With HSE06 + SOC, we obtain for electron carriers in monoclinic Rb2CO3 in P21/c, no. 14 a thermopower at 900 K for a doping level of 1e+18 cm⁻³ of -563 μV/K, a thermopower at 900 K for a doping level of 1e+19 cm⁻³ of -366 μV/K and a thermopower at 900 K for a doping level of 1e+20 cm⁻³ of -180 μV/K.

Calculations on a vacant Ta site in tetragonal Ba2YTaO6 in I4/m, no. 87 with DD-RSH-CAM (remark: further charges may be stable) yield a (3+/-) level relative to the valence band maximum of 2.62 eV, a (3+/-) level's depth below the conduction band minimum of 3.70 eV, a (-/5-) level relative to the valence band maximum of 2.98 eV and a (-/5-) level's depth below the conduction band minimum of 3.34 eV.

Calculations on triclinic Co(C2H8N2)(C2O4) in P-1, no. 2 with r2SCAN+rVV10 yield a percent expansion of the a axis for 1% volume expansion of 0.42, a relative change in lattice constant b (%) for a volume expansion of 1% of 0.12 and a relative change in cell parameter c (%) for a relative volume change of 1% of 0.22.

Calculations on Li2GdSiN3 in C2/m with r2SCAN meta-GGA yield a maximum local moment m_max of 6.86 μ_B, a saturation magnetic polarisation Js of 0.00 T and an energy gain of the FM state over the most stable alternative spin configuration of -1 meV per magnetic atom.

With r2SCAN meta-GGA, we obtain for MgMnF6 in R-3 a shear elastic modulus of 38 GPa and an elastic modulus (E) of 82 GPa.

With DFT-LDA, we obtain for hexagonal NbCl5 in P63/mmc, no. 194 a hole conductivity effective mass (directional harmonic mean) of 0.986 mₑ.

Calculations on interstitial O in V2Te2O9 in P21/c with HSE06 hybrid DFT yield a (4+/3+) level relative to the valence band maximum of 0.64 eV, a (4+/3+) level's depth below the conduction band minimum of 2.59 eV, a (3+/2+) level relative to the valence band maximum of 0.66 eV, a (3+/2+) level's depth below the conduction band minimum of 2.57 eV, a (2+/0) level relative to the valence band maximum of 1.25 eV and a (2+/0) level's depth below the conduction band minimum of 1.99 eV.

Calculations on tetragonal MgBeGeSiAs4 in I-4, no. 82 (in the unit cell of MnBeGeSiAs4) with r2SCAN meta-GGA yield an avg. NN distance rNN of 2.346 Å and a ⟨dNN⟩ (Mg site, 4-fold coordination) of 2.528 Å.

Calculations on monoclinic Rb2Sc2HfTe6 in C2/m, no. 12 with r2SCAN+rVV10 yield an E_hull of 0.0 meV atom⁻¹, a cohesive energy of the solid of 4.23 eV per atom, a crystallographic density Dx of 5.12 g/cm³ and a formation energy per atom including spin-orbit coupling of -1.334 eV per atom.

With r2SCAN with HSE06 band edges, we obtain for Mg on the Ca site in cubic CaF2 in Fm-3m, no. 225 (remark: further charges may be stable) a (0/2-) level relative to the valence band maximum of 9.23 eV and a (0/2-) level's depth below the conduction band minimum of 0.22 eV.

With r2SCAN meta-GGA, we obtain for C14 PrMn2 in P63/mmc, no. 194 (remark: metallic, and in good metals electrons carry most of the heat) a ratio of bulk modulus to shear modulus of 1.42, a longitudinal sound velocity of 3.84 km s⁻¹, a transverse sound velocity of 2.32 km s⁻¹, an average sound velocity of 2.56 km s⁻¹, a Debye temperature θD of 273 K and a minimum lattice contribution to the thermal conductivity of 0.60 W/(m·K).

With r2SCAN+rVV10, we obtain for P-3m1 La2O3(0001) on Fdd2 Au2O3(010) a W_sep of 2.29 J/m2, a closest atomic contact across the interface of 1.96 Å and an interface dipole of -1.65 eV.

Calculations on monoclinic Y6As2P3Te in C2/m, no. 12 with r2SCAN meta-GGA yield a VLT (10 nm film) of 42 %, a spectral extent of optical hyperbolicity of 0.00 eV and a mean imaginary dielectric constant ε₂ due to interband transitions at wavelengths of 800 to 2500 nm of 0.73.

With optPBE-vdW, we obtain for rhombohedral AgCu in R-3m, no. 166 a lowest ω_opt(Γ) (< 0 if imaginary) of 91.17 cm^-1.

With DFT (PBEsol), we obtain for MgLaNO in P4/mmm (remark: doubtful: the gap is so narrow that the bands may be crossed or inverted) a theoretical minimum direct band gap of 0.604 eV.

Calculations on the Si (001)/Mo3Si interface, with segregated Ge with r2SCAN meta-GGA yield an interfacial energy of 1.38 J/m2.

With r2SCAN meta-GGA, we obtain for ZrTi2 in Cmcm a shear elastic modulus of 37.2 GPa, an elastic modulus (E) of 98.1 GPa, a Poisson's ratio σ of 0.32, a crystallographic density Dx of 5.32 g/cm³ and a bulk modulus (K) of 89.6 GPa.

Calculations on tetragonal CrZnAl2 in I-4m2, no. 119 with r2SCAN meta-GGA yield a K0 of 95 GPa.

With PET-OMATPES (a learned potential that was trained on r2SCAN), at its own relaxed structure and not DFT's, we obtain for orthorhombic LaAl in Cmcm, no. 63 an average volume per atom of 26.5 Å³/atom.

Calculations on tetragonal La2Pd3InGe4 in P-4m2, no. 115 with r2SCAN meta-GGA yield a wavelength at the reflectance minimum of 660 nm and a reflectance at the dip of 47 %.

With HSE06 hybrid DFT, we obtain for VSn3 in I4/mmm (remark: doubtful: differences from other cells or methods may come from unequal k-meshes, smearings or other settings) a largest local spin magnetic moment μ_spin of 3.159 μ_B.

With PET-OMat-S (machine-learned potential), we obtain for tetragonal ScCo4Sn2Ge4 in I-42m, no. 121 a c44 of 61.47 GPa, a VRH Poisson's ratio of 0.305, an isotropic aggregate VP of 5.106 km s⁻¹, a polycrystalline transverse sound velocity of 2.705 km s⁻¹ and an elastic Debye temperature θD of 355.0 K.

Calculations on CsCl (110) [Pm-3m] on an InGaZnO4 (11-20) [R3m] substrate with r2SCAN+rVV10 with HSE06 band edges yield a valence band offset Ev(CsCl) − Ev(InGaZnO4) of -0.804 eV and a conduction band offset Ec(CsCl) − Ec(InGaZnO4) of 2.80 eV.

Calculations on cubic Zr4BN3 in Pm-3m, no. 221 with DFT (PBEsol) (remark: without LO-TO splitting) yield a maximum zone-center phonon frequency (no LO-TO splitting) of 586 cm^-1.

With r2SCAN meta-GGA, we obtain for rhombohedral Hf4CN3 in R-3m, no. 166 a 1D u_rms(Hf) at 298 K of 0.052 Å, a 1D u_rms(C) at 298 K of 0.057 Å and a 1D u_rms(N) at 298 K of 0.061 Å.

With HSE06 hybrid DFT, we obtain for orthorhombic Rb2MnO4 in Pnma, no. 62 a theoretical electronic band gap of 1.90 eV.

Calculations on InAl2P3 in Pmn21 (on the lattice of InAl2As3) with r2SCAN meta-GGA yield a theoretical minimum direct band gap of 1.736 eV.

Calculations on cubic Mo3NiPtN in P213, no. 198 with r2SCAN meta-GGA yield a partial DOS of Mo 4d states at EF per eV and Mo atom of 0.32, a partial DOS of Ni 3d states at EF per eV and Ni atom of 0.34, a partial DOS of Pt 5d states at EF per eV and Pt atom of 0.18 and a partial DOS of N 2p states at EF per eV and N atom of 0.070.

With HSE06 hybrid DFT, we obtain for NiV3O8 in P1 a high-frequency dielectric constant of 5.62, a n of 2.37, a n_max − n_min of 0.300, an optical reflectivity at photon energies below Eg of 0.165 and an electronic polarisability of 19.8 Å³ per formula unit.

Calculations on Ti2CoPt2CuAl2 in P-4m2 with r2SCAN meta-GGA yield an electric field gradient (EFG) Vzz at copper nuclei of -0.53 ×10²¹ V/m², a η of the EFG at Cu of 0.23, a magnitude of the Cu quadrupole coupling constant of 2.80 MHz and a highest pure quadrupole resonance frequency of copper of 1.41 MHz.

With r2SCAN shifted to the HSE06 gap, we obtain for Ba2LuO3Br in P4/nmm a threshold energy for direct absorption of 1 per micrometer of 5.80 eV, a theoretical absorption onset relative to the band gap of 0.92 eV, a threshold energy for direct absorption of 10 per micrometer of 6.40 eV, a direct-transition absorption coefficient α(589 nm) of 0.00 per μm and a η_max of an ideal 0.5 μm thick solar cell (direct transitions only) of 0.0 %.

With r2SCAN+rVV10 shifted to the HSE06 gap, we obtain for monoclinic Sr2SnBiP in P21/m, no. 11 a refractive index for 589 nm light polarised at an angle of 37° to the a-axis of 3.50, an index of refraction along b at a wavelength of 589 nm of 4.69 and a n (λ = 589 nm, E at 21° to c) of 4.75.